PtAg4Au in C2/m, monoclinic by DFT (r2SCAN) => stiffness coefficient c46 -0.2 GPa
LaMnTeO6 in C2/c by r2SCAN+U => stiffness coefficient c46 -25.0 GPa
C8H10ClNO3 in P-1, triclinic by r2SCAN+rVV10 => stiffness coefficient c11 18.3 GPa, stiffness coefficient c12 9.7 GPa, stiffness coefficient c13 8.0 GPa, stiffness coefficient c22 49.7 GPa, stiffness coefficient c23 30.6 GPa, stiffness coefficient c33 59.1 GPa
La2Ni3IrSn4 in P-4m2, tetragonal by DFT (r2SCAN) => stiffness coefficient c11 168 GPa, stiffness coefficient c12 56.4 GPa, stiffness coefficient c13 91.0 GPa, stiffness coefficient c33 155 GPa, stiffness coefficient c44 36.4 GPa, stiffness coefficient c66 39.0 GPa
orthorhombic barium indate by DFT (r2SCAN) => stiffness coefficient c44 40.9 GPa, stiffness coefficient c55 43.4 GPa, stiffness coefficient c66 47.2 GPa
Cu3Si in I4/mmm by DFT (r2SCAN) => stiffness coefficient c11 219 GPa, stiffness coefficient c12 133 GPa, stiffness coefficient c13 133 GPa, stiffness coefficient c33 220 GPa, stiffness coefficient c44 85.3 GPa, stiffness coefficient c66 84.2 GPa
HfGe2 in Fddd by DFT (r2SCAN) => stiffness coefficient c11 239 GPa, stiffness coefficient c12 34.3 GPa, stiffness coefficient c13 90.0 GPa, stiffness coefficient c22 238 GPa, stiffness coefficient c23 40.9 GPa, stiffness coefficient c33 325 GPa
TiNb4Ge3 in I4/mcm, tetragonal by DFT (r2SCAN) => stiffness coefficient c11 339 GPa, stiffness coefficient c12 128 GPa, stiffness coefficient c13 103 GPa, stiffness coefficient c33 303 GPa, stiffness coefficient c44 70.7 GPa, stiffness coefficient c66 121 GPa
ordered Sn0.8Ge0.2Te in R-3m, rhombohedral by r2SCAN+rVV10 => stiffness coefficient c11 91.7 GPa, stiffness coefficient c12 17.1 GPa, stiffness coefficient c13 34.1 GPa, stiffness coefficient c33 75.8 GPa, stiffness coefficient c44 54.2 GPa, stiffness coefficient c14 23.8 GPa
ZnGa12Al7 in R-3 by DFT (r2SCAN) => stiffness coefficient c15 1.1 GPa
V2Ru5As in Pbam, orthorhombic by DFT (r2SCAN) => stiffness coefficient c44 179 GPa, stiffness coefficient c55 179 GPa, stiffness coefficient c66 102 GPa
barium zirconate (BaZrO3) in R-3c, rhombohedral by DFT (r2SCAN) => stiffness coefficient c11 279 GPa, stiffness coefficient c12 96.1 GPa, stiffness coefficient c13 93.7 GPa, stiffness coefficient c33 272 GPa, stiffness coefficient c44 99.0 GPa, stiffness coefficient c14 -4.4 GPa
ZnCoP2O7 in P-1, triclinic by r2SCAN+U => stiffness coefficient c11 224 GPa, stiffness coefficient c12 84.7 GPa, stiffness coefficient c13 27.2 GPa, stiffness coefficient c22 218 GPa, stiffness coefficient c23 41.3 GPa, stiffness coefficient c33 95.1 GPa
SmPdTl in P-62m, hexagonal by DFT (r2SCAN) => stiffness coefficient c11 131 GPa, stiffness coefficient c12 75.2 GPa, stiffness coefficient c13 70.6 GPa, stiffness coefficient c33 113 GPa, stiffness coefficient c44 38.2 GPa
minrecordite CaZn(CO3)2 by DFT (r2SCAN) => stiffness coefficient c11 204 GPa, stiffness coefficient c12 92.0 GPa, stiffness coefficient c13 70.9 GPa, stiffness coefficient c33 120 GPa, stiffness coefficient c44 39.8 GPa, stiffness coefficient c14 16.2 GPa
Ba3Zn4Ge2 in C2/m, monoclinic by DFT (r2SCAN) => stiffness coefficient c46 -2.8 GPa
Bi3ScS6 in R-3, rhombohedral by r2SCAN+rVV10 => stiffness coefficient c11 76.5 GPa, stiffness coefficient c12 35.2 GPa, stiffness coefficient c13 53.0 GPa, stiffness coefficient c33 71.2 GPa, stiffness coefficient c44 19.8 GPa, stiffness coefficient c14 -2.2 GPa
V11Ge8 in Pnma, orthorhombic by DFT (r2SCAN) => stiffness coefficient c11 267 GPa, stiffness coefficient c12 46.5 GPa, stiffness coefficient c13 74.6 GPa, stiffness coefficient c22 278 GPa, stiffness coefficient c23 41.5 GPa, stiffness coefficient c33 292 GPa
Mg6AlBi in Amm2, orthorhombic by DFT (r2SCAN) => stiffness coefficient c44 18.2 GPa, stiffness coefficient c55 10.5 GPa, stiffness coefficient c66 13.5 GPa
germanium monosulfide (GeS) in P21/m, monoclinic by r2SCAN+rVV10 => stiffness coefficient c46 0.8 GPa
MgZnTe2 in P3m1 by r2SCAN+rVV10 and r2SCAN => stiffness coefficient c11 67.5 GPa, stiffness coefficient c12 33.6 GPa, stiffness coefficient c13 27.7 GPa, stiffness coefficient c33 83.4 GPa, stiffness coefficient c44 13.3 GPa, stiffness coefficient c14 0.5 GPa
Pd2Pt2Cu in Immm, orthorhombic by DFT (r2SCAN) => stiffness coefficient c44 68.4 GPa, stiffness coefficient c55 33.3 GPa, stiffness coefficient c66 80.8 GPa
SrAg2F6 in Cmcm, orthorhombic by DFT (r2SCAN) => stiffness coefficient c11 92.9 GPa, stiffness coefficient c12 29.9 GPa, stiffness coefficient c13 33.1 GPa, stiffness coefficient c22 45.1 GPa, stiffness coefficient c23 18.1 GPa, stiffness coefficient c33 82.3 GPa
Fe3CoB4 in Pm, monoclinic by DFT (r2SCAN) => stiffness coefficient c44 192 GPa, stiffness coefficient c55 149 GPa, stiffness coefficient c66 193 GPa, stiffness coefficient c15 11.9 GPa, stiffness coefficient c25 4.8 GPa, stiffness coefficient c35 4.6 GPa
farringtonite-type cobalt phosphate in P21/c, monoclinic by r2SCAN+U => stiffness coefficient c44 40.6 GPa, stiffness coefficient c55 31.0 GPa, stiffness coefficient c66 32.4 GPa, stiffness coefficient c15 -5.9 GPa, stiffness coefficient c25 1.4 GPa, stiffness coefficient c35 -14.8 GPa
AlVAsO6 in P42nm by r2SCAN+U => stiffness coefficient c11 353 GPa, stiffness coefficient c12 191 GPa, stiffness coefficient c13 165 GPa, stiffness coefficient c33 534 GPa, stiffness coefficient c44 168 GPa, stiffness coefficient c66 254 GPa
Cu2MgSiSeS3 in Cm, monoclinic by DFT (r2SCAN) => stiffness coefficient c11 129 GPa, stiffness coefficient c12 46.4 GPa, stiffness coefficient c13 60.8 GPa, stiffness coefficient c22 128 GPa, stiffness coefficient c23 64.9 GPa, stiffness coefficient c33 95.9 GPa
Cu6Zn2Ga in C2/m, monoclinic by DFT (r2SCAN) => stiffness coefficient c46 -4.8 GPa
Ni2PtCu2Ga2 in C2/m, monoclinic by DFT (r2SCAN) => stiffness coefficient c46 -2.9 GPa
Sc4SeS5 in C2/m by DFT (r2SCAN) => stiffness coefficient c11 140 GPa, stiffness coefficient c12 31.9 GPa, stiffness coefficient c13 32.8 GPa, stiffness coefficient c22 138 GPa, stiffness coefficient c23 30.4 GPa, stiffness coefficient c33 78.0 GPa
In4AlS6 in Cc, monoclinic by r2SCAN+rVV10 => stiffness coefficient c11 51.8 GPa, stiffness coefficient c12 31.1 GPa, stiffness coefficient c13 24.9 GPa, stiffness coefficient c22 43.1 GPa, stiffness coefficient c23 22.9 GPa, stiffness coefficient c33 63.9 GPa
Y3RhSn3 in C2/m, monoclinic by DFT (r2SCAN) => stiffness coefficient c44 52.1 GPa, stiffness coefficient c55 32.4 GPa, stiffness coefficient c66 36.6 GPa, stiffness coefficient c15 -0.2 GPa, stiffness coefficient c25 2.7 GPa, stiffness coefficient c35 3.9 GPa